Simulation summary

1. lithium magnesium plutonium sulfide Li₂MgPuS₄ (space group P2/m, monoclinic): r2SCAN shifted to the HSE06 gap long-wavelength refractive index 2.46, high-frequency dielectric constant ε∞ 6.06, RI at 589 nm 2.79, birefringence in the long-wavelength limit 0.251, refractive-index anisotropy at 589 nm 0.434, E_onset (direct absorption, α = 1/μm) 1.98 eV
2. LuSrGe₄N₇ (space group P6₃mc, hexagonal): r2SCAN shifted to the HSE06 gap long-wavelength refractive index 2.24, high-frequency dielectric constant ε∞ 5.01, RI at 589 nm 2.31, birefringence in the long-wavelength limit 0.018, refractive-index anisotropy at 589 nm 0.023, Abbe's number 25
3. In₃AsSe₃ (space group Pmn2₁, orthorhombic): r2SCAN+rVV10 shifted to the HSE06 gap long-wavelength refractive index 2.77, high-frequency dielectric constant ε∞ 7.69, RI at 589 nm 3.08, birefringence in the long-wavelength limit 0.055, refractive-index anisotropy at 589 nm 0.218, E_onset (direct absorption, α = 1/μm) 1.45 eV
4. FrRb2Au3P2 (space group R-3m): r2SCAN+rVV10 shifted to the HSE06 gap long-wavelength refractive index 2.72, high-frequency dielectric constant ε∞ 7.42, RI at 589 nm 3.32, birefringence in the long-wavelength limit 0.209, refractive-index anisotropy at 589 nm 0.567, E_onset (direct absorption, α = 1/μm) 2.13 eV
5. C₁₃H₁₅N₃S (space group Cc, monoclinic): r2SCAN+rVV10 shifted to the HSE06 gap long-wavelength refractive index 1.84, high-frequency dielectric constant ε∞ 3.37, RI at 589 nm 1.90, birefringence in the long-wavelength limit 0.146, refractive-index anisotropy at 589 nm 0.150, Abbe's number 16
6. K2PuBr6 (space group C2/m): r2SCAN+rVV10 shifted to the HSE06 gap long-wavelength refractive index 1.87, high-frequency dielectric constant ε∞ 3.50, RI at 589 nm 1.99, birefringence in the long-wavelength limit 0.051, refractive-index anisotropy at 589 nm 0.128, E_onset (direct absorption, α = 1/μm) 2.23 eV
7. rubidium cobalt protactinium oxide Rb₂Co₂PaO₆ (space group Cm, monoclinic): r2SCAN+U shifted to the HSE06 gap long-wavelength refractive index 1.95, high-frequency dielectric constant ε∞ 3.81, RI at 589 nm 2.04, birefringence in the long-wavelength limit 0.162, refractive-index anisotropy at 589 nm 0.206, E_onset (direct absorption, α = 1/μm) 2.86 eV
8. K₂RbSeF (space group P4/mmm, tetragonal): r2SCAN+rVV10 shifted to the HSE06 gap long-wavelength refractive index 1.82, high-frequency dielectric constant ε∞ 3.33, RI at 589 nm 1.90, birefringence in the long-wavelength limit 0.024, refractive-index anisotropy at 589 nm 0.034, Abbe's number 14